KPrSeS in R3m by r2SCAN+rVV10 (remark: 4f levels left out) => energy above the convex hull 4 meV/atom, D_calc 4.11 g/cm^3